Within r2SCAN+rVV10, C12H10O2S2 (P21/c) is found to have a quadrupole coupling size (S) of 26.9 MHz and a highest NQR line (S) of 13.7 MHz. MgPd2As (Pnma) was studied in r2SCAN, where its quadrupole coupling size (As) equals 59.1 MHz and its highest NQR line (As) equals 33.9 MHz. CuPd₂Ca₂ (Immm) was studied in r2SCAN, where its quadrupole coupling size (Pd) equals 200 MHz, its highest NQR line (Pd) equals 53.2 MHz, its field gradient Vzz (Cu) equals 4.94 ×10²¹ V/m², its field gradient's asymmetry (Cu) equals 0.76, its quadrupole coupling size (Cu) equals 26.3 MHz and its highest NQR line (Cu) equals 14.3 MHz. CaIrGaAl3 (Pmma) was studied in r2SCAN, where its quadrupole coupling size (Ga) equals 7.14 MHz and its highest NQR line (Ga) equals 3.74 MHz. RhRuZr₂ (P4/mmm) was studied in r2SCAN, where its quadrupole coupling size (Ru) equals 10.1 MHz, its highest NQR line (Ru) equals 3.04 MHz, its field gradient Vzz (Rh) equals -1.41 ×10²¹ V/m² and its field gradient's asymmetry (Rh) equals 0.00. Co₂VZr₂ (Immm) was studied in r2SCAN, where its quadrupole coupling size (V) equals 5.12 MHz, its highest NQR line (V) equals 1.08 MHz, its field gradient Vzz (Co) equals 3.70 ×10²¹ V/m², its field gradient's asymmetry (Co) equals 0.17, its quadrupole coupling size (Co) equals 37.6 MHz and its highest NQR line (Co) equals 8.04 MHz. Within r2SCAN+rVV10, C₆H₆Cl₂KNO₃S (P2₁/c) is found to have a quadrupole coupling size (N) of 6.44 MHz, a highest NQR line (N) of 6.31 MHz, a field gradient Vzz (S) of -1.09 ×10²¹ V/m², a field gradient's asymmetry (S) of 0.85, a quadrupole coupling size (S) of 1.84 MHz and a highest NQR line (S) of 1.02 MHz. LiCd₂Se₂O₇H (P2₁/c) was studied in r2SCAN, where its quadrupole coupling size (H) equals 0.287 MHz and its highest NQR line (H) equals 0.217 MHz. Al₂Pd₈Ti (Immm) was studied in r2SCAN, where its quadrupole coupling size (Al) equals 3.07 MHz and its highest NQR line (Al) equals 0.870 MHz. Within r2SCAN, Zr(AsO4)F (C2/m) is found to have a quadrupole coupling size (As) of 50.2 MHz, a highest NQR line (As) of 28.5 MHz, a field gradient Vzz (F) of 6.21 ×10²¹ V/m² and a field gradient's asymmetry (F) of 0.06. Within r2SCAN+rVV10, CaRbSbBr₆ (P312) is found to have a quadrupole coupling size (Ca) of 0.174 MHz, a highest NQR line (Ca) of 0.037 MHz, a field gradient Vzz (Sb) of -0.47 ×10²¹ V/m², a field gradient's asymmetry (Sb) of 0.00, a quadrupole coupling size (Sb) of 6.23 MHz and a highest NQR line (Sb) of 1.87 MHz. Pd₉TaZr₂ (P4/mmm) was studied in r2SCAN, where its quadrupole coupling size (Ta) equals 435 MHz and its highest NQR line (Ta) equals 93.2 MHz. Within r2SCAN, ScZrGe4 (Amm2) is found to have a quadrupole coupling size (Zr) of 7.74 MHz and a highest NQR line (Zr) of 2.32 MHz. Within r2SCAN, Ta2V3Pt (P63/mmc) is found to have a quadrupole coupling size (V) of 3.00 MHz and a highest NQR line (V) of 0.641 MHz. Within r2SCAN, IrCoMn₂Ti₂Si₂ (P4̄m2) is found to have a quadrupole coupling size (Co) of 4.58 MHz, a highest NQR line (Co) of 0.982 MHz and a field gradient's asymmetry (Si) of 0.63. Within r2SCAN, PdMgYb₄ (F4̄3m) is found to have a quadrupole coupling size (Pd) of 105 MHz and a highest NQR line (Pd) of 31.6 MHz. Bi₂Y₄N (I4/mmm) was studied in r2SCAN+rVV10, where its quadrupole coupling size (N) equals 1.87 MHz and its highest NQR line (N) equals 1.40 MHz. Within r2SCAN, AlNi₃Ge (P1̄) is found to have a quadrupole coupling size (Ge) of 20.1 MHz and a highest NQR line (Ge) of 3.09 MHz. Within r2SCAN+rVV10, CuReCl6 (C2/m) is found to have a quadrupole coupling size (Re) of 481 MHz and a highest NQR line (Re) of 129 MHz. Within r2SCAN, AgNiLa₂C (P4/mmm) is found to have a quadrupole coupling size (Ni) of 22.0 MHz, a highest NQR line (Ni) of 11.0 MHz, a field gradient Vzz (Ag) of -3.96 ×10²¹ V/m², a field gradient's asymmetry (Ag) of 0.00, a field gradient Vzz (C) of -2.74 ×10²¹ V/m² and a field gradient's asymmetry (C) of 0.00. Within r2SCAN, GaZnCa (P6̄m2) is found to have a quadrupole coupling size (Zn) of 28.2 MHz, a highest NQR line (Zn) of 8.45 MHz, a field gradient Vzz (Ga) of 11.2 ×10²¹ V/m², a field gradient's asymmetry (Ga) of 0.00, a quadrupole coupling size (Ga) of 46.3 MHz and a highest NQR line (Ga) of 23.1 MHz. Within r2SCAN+rVV10, ZnScInSe3 (Cmcm) is found to have a quadrupole coupling size (Sc) of 10.1 MHz, a highest NQR line (Sc) of 2.15 MHz, a field gradient Vzz (In) of 0.97 ×10²¹ V/m², a field gradient's asymmetry (In) of 0.13, a quadrupole coupling size (In) of 18.2 MHz and a highest NQR line (In) of 3.03 MHz. Within r2SCAN+rVV10, TcK₂Br₅Cl (I4mm) is found to have a quadrupole coupling size (Tc) of 6.04 MHz, a highest NQR line (Tc) of 1.01 MHz, a field gradient Vzz (Cl) of 13.7 ×10²¹ V/m², a field gradient's asymmetry (Cl) of 0.01, a quadrupole coupling size (Cl) of 27.1 MHz and a highest NQR line (Cl) of 13.5 MHz. Be₃HoAs₃ (R3̄) was studied in r2SCAN, where its quadrupole coupling size (As) equals 22.4 MHz and its highest NQR line (As) equals 12.9 MHz. Within r2SCAN, TiCr₃Mg₂S₈ (R3̄m) is found to have a quadrupole coupling size (Cr) of 2.84 MHz, a highest NQR line (Cr) of 1.47 MHz, a field gradient Vzz (Ti) of -7.72 ×10²¹ V/m², a field gradient's asymmetry (Ti) of 0.00, a quadrupole coupling size (Ti) of 46.1 MHz and a highest NQR line (Ti) of 9.87 MHz. Ag₃LaCa (Cmcm) was studied in r2SCAN, where its quadrupole coupling size (La) equals 18.6 MHz and its highest NQR line (La) equals 3.98 MHz. Within r2SCAN, In₄CuNi (I4/mcm) is found to have a quadrupole coupling size (In) of 260 MHz and a highest NQR line (In) of 42.1 MHz. Within r2SCAN+rVV10, K₂Zr(C₂O₄)₃·2H₂O (C2/c) is found to have a quadrupole coupling size (Zr) of 17.0 MHz and a highest NQR line (Zr) of 4.88 MHz. Within r2SCAN, VCoAs (P-62m) is found to have a quadrupole coupling size (Co) of 25.6 MHz and a highest NQR line (Co) of 5.45 MHz. Within r2SCAN, Ga₂BaGe₂ (Cmcm) is found to have a quadrupole coupling size (Ga) of 13.5 MHz, a highest NQR line (Ga) of 7.42 MHz, a field gradient Vzz (Ge) of 4.55 ×10²¹ V/m², a field gradient's asymmetry (Ge) of 0.32, a quadrupole coupling size (Ge) of 21.5 MHz and a highest NQR line (Ge) of 3.56 MHz. TaNbCrMn (P4mm) was studied in r2SCAN, where its quadrupole coupling size (Nb) equals 2.47 MHz, its highest NQR line (Nb) equals 0.411 MHz, its field gradient Vzz (Cr) equals 1.17 ×10²¹ V/m², its field gradient's asymmetry (Cr) equals 0.00, its quadrupole coupling size (Cr) equals 4.24 MHz and its highest NQR line (Cr) equals 2.12 MHz. Within r2SCAN, CuNdOSe (P4/nmm) is found to have a quadrupole coupling size (O) of 0.543 MHz, a highest NQR line (O) of 0.163 MHz, a field gradient Vzz (Se) of -0.35 ×10²¹ V/m² and a field gradient's asymmetry (Se) of 0.00.